Calculated properties

SevenNet-l3i5 (machine-learned potential) run on Al₅CuFeLa (C2, #5) finished: cell volume = 279.5 Å³, number of atoms in the cell = 16, volume per atom = 17.47 Å³
r2SCAN meta-GGA run on TlPd2TiO5 (Imma) finished: volume of the conventional unit cell (Z = 4) = 463.7 Å³
PET-MAD-S 1.6 (machine-learned potential) run on LaMgY (I4mm, #107) finished: cell volume (Z = 2) = 190.3 Å³
r2SCAN meta-GGA run on Ba₃Bi₄Ca₄S₂Sr (Amm2, #38) finished: cell volume V = 1008 Å³, number of atoms in the cell = 28
r2SCAN meta-GGA run on Ir₃O₁₂PaRb₂ (R3̄m, #166) finished: volume of the unit cell (hexagonal axes) = 841.9 Å³, number of atoms in the cell = 54
AM05 run on rock-salt FK finished: unit-cell volume (8 atoms) = 155.1 Å³, volume per atom = 19.39 Å³
SCAN+rVV10 run on CrRu3 (Pm-3m) finished: cell volume V = 51.64 Å³, number of formula units Z = 1
HSE06 hybrid DFT run on CCu₂Ni₆ (Fm3̄m, #225) finished: volume of the conventional unit cell (Z = 4) = 371.5 Å³